Calculations on SrCuMnS3 (space group P21/m) with DFT-r2SCAN yield a resistivity times mean free path along worst axis of 230 ×10⁻¹⁶ Ω m². Calculations on MnTaNb (space group P3m1) with DFT-PBEsol (remark: without LO-TO splitting) yield a highest zone-center phonon frequency of 234 cm-1.